Computed values

formula; symmetry; method; remark; magnetic moment per formula unit [μB]
MnAu2; I4/mmm; DFT (PBE); -; 4.04
AgBiTeSe; P3m1; r2SCAN+rVV10; -; 0.00
RbSbS2; P-1; DFT (r2SCAN); -; 0.00
Ti2CrN3; Immm; WC; -; 1.86
Ca2Ni4Ga3Si; P-4m2; DFT (r2SCAN); -; 0.4
IrPS; P213; DFT (r2SCAN); -; 0.00
AsTeF; P-1; r2SCAN+rVV10; -; 0.00
MnW3V8; P-4m2; DFT (PBEsol); another spin order may be lower; 1.88